Q: What does r2SCAN, harmonic, at constant volume give for Ba2PdSi [P21/m]?
A: The harmonic phonon specific heat Cph at 298 K using the r2SCAN functional is 96.4 J/(mol K).

Task: estimate the r2SCAN, harmonic, at constant volume result for RhSbO4 [I4_1md].
Answer: harmonic phonon specific heat Cph at 298 K using the r2SCAN functional 106.8 J/(mol K)

Q: What does r2SCAN, harmonic, at constant volume give for Al2GaN3 [Cm]?
A: The harmonic phonon specific heat Cph at 298 K using the r2SCAN functional is 94.2 J/(mol K).

Q: What does r2SCAN, harmonic, at constant volume give for wolframite TaInO4?
A: The harmonic phonon specific heat Cph at 298 K using the r2SCAN functional is 112.8 J/(mol K).

Task: estimate the r2SCAN, harmonic, at constant volume result for hexagonal GaInO3.
Answer: harmonic phonon specific heat Cph at 298 K using the r2SCAN functional 95.5 J/(mol K)

Task: estimate the r2SCAN, harmonic, at constant volume result for Li2SiS3 [Cmc2_1].
Answer: harmonic phonon specific heat Cph at 298 K using the r2SCAN functional 124.2 J/(mol K)

Q: What does r2SCAN, harmonic, at constant volume give for V5TiC6 [C2/m]?
A: The harmonic phonon specific heat Cph at 298 K using the r2SCAN functional is 209 J/(mol K).

Task: estimate the r2SCAN+rVV10, harmonic, at constant volume result for HgBr2 [R-3m].
Answer: harmonic phonon specific heat Cph at 298 K using the r2SCAN functional 73.5 J/(mol K)
In experiments on HgBr2 (Cmc21), the heat capacity is 75.3 J/(mol K) (298 K).

Task: estimate the r2SCAN, harmonic, at constant volume result for SnTi2C MAX phase [P6_3/mmc].
Answer: harmonic phonon specific heat Cph at 298 K using the r2SCAN functional 81.2 J/(mol K)

Task: estimate the r2SCAN, harmonic, at constant volume result for NaCl [P6_3/mmc].
Answer: harmonic phonon specific heat Cph at 298 K using the r2SCAN functional 47.6 J/(mol K)
In experiments on NaCl (halite, Fm-3m), the heat capacity is 50.5 J/(mol K) (300 K).

Task: estimate the r2SCAN, harmonic, at constant volume result for Tm3O4F [R-3m].
Answer: harmonic phonon specific heat Cph at 298 K using the r2SCAN functional 161.6 J/(mol K)

Q: What does r2SCAN+rVV10, harmonic, at constant volume give for VIn2Te4 [P-3m1]?
A: The harmonic phonon specific heat Cph at 298 K using the r2SCAN functional is 168.7 J/(mol K).